Cs2TaCl4F2 (space group C2/m)
functional: r2SCAN+rVV10 shifted to the HSE06 gap
computed onset above band gap: 0.35 eV
onset of direct absorption at 10 per μm: 2.87 eV
direct absorption at 589 nm: 0.00 per μm
efficiency of an ideal solar cell 0.5 μm thick by direct absorption: 2.1 %